{"formula": "La₃AgO₅", "sg": "P6₃/mcm", "xc": "DFT-r2SCAN", "unit cell volume [Å³]": 272.9, "number of atoms in the cell": 18, "volume per atom [Å³]": 15.16}
{"formula": "C₁₂H₁₂Br₂Cl₂CuN₂", "sg": "P1̄", "xc": "r2SCAN+D3(BJ)", "unit cell volume [Å³]": 369.2, "number of formula units Z": 1}
{"formula": "BaNiPtP₃", "sg": "P2₁/c", "xc": "DFT-PBEsol", "unit cell volume (Z = 4) [Å³]": 500.6}
{"formula": "LiAl₂O₄", "sg": "Fd3̄m", "xc": "DFT-r2SCAN", "unit cell volume (Z = 8) [Å³]": 519.1, "volume per atom [Å³]": 9.270}
{"formula": "AgInSiSe4", "sg": "I-4", "xc": "r2SCAN-L", "unit cell volume (14 atoms) [Å³]": 366.2}
{"formula": "ordered HfTa₁.₅Nb₀.₅N₃", "sg": "P6̄m2", "xc": "PET-OMAD-S (machine-learned potential)", "unit cell volume [Å³]": 128.6, "number of atoms in the cell": 12, "volume per atom [Å³]": 10.72}
{"formula": "Ru3H", "sg": "P-3m1", "xc": "DFT-r2SCAN", "unit cell volume (Z = 1) [Å³]": 42.72, "volume per atom [Å³]": 10.68}
{"formula": "Ca₆SnO₈", "sg": "Fm3̄m", "xc": "DFT-PBEsol", "unit cell volume [Å³]": 855.9, "number of atoms in the cell": 60, "volume per atom [Å³]": 14.26}
{"formula": "A7 P", "sg": "R3̄m", "xc": "r2SCAN+rVV10", "unit cell volume (hexagonal axes, 6 atoms) [Å³]": 94.68}
{"formula": "CsV₂O₄(IO₃)₃", "sg": "Ima2", "xc": "DFT-r2SCAN", "unit cell volume [Å³]": 1186, "number of atoms in the cell": 76, "volume per atom [Å³]": 15.61}
{"formula": "CaNi₂Si", "sg": "P6₃/mmc", "xc": "AM05", "unit cell volume [Å³]": 131.4, "number of atoms in the cell": 8}
{"formula": "NbVMn", "sg": "Imma", "xc": "DFT-r2SCAN", "unit cell volume [Å³]": 173.9, "number of atoms in the cell": 12}
{"formula": "HfC", "sg": "P3m1", "xc": "rVV10", "unit cell volume [Å³]": 88.29, "number of atoms in the cell": 6}
{"formula": "ordered Hg₀.₂₅Zn₀.₇₅Se₀.₇₅Te₀.₂₅", "sg": "R3m", "xc": "DFT-r2SCAN", "unit cell volume (hexagonal axes) [Å³]": 617.6, "number of atoms in the cell": 24}
{"formula": "ordered Ta₀.₅Nb₀.₅Bi", "sg": "Pc", "xc": "PET-OMAD-S (machine-learned potential)", "unit cell volume (8 atoms) [Å³]": 179.3, "volume per atom [Å³]": 22.41}
{"formula": "Sn2HfTiO6", "sg": "Fm-3m", "xc": "DFT-PBEsol", "unit cell volume [Å³]": 510.0, "number of formula units Z": 4}